[DFT (LDA)] CrSn4C5 in P3m1 (remark: another spin order may be lower): total magnetization per formula unit = 2.00 μB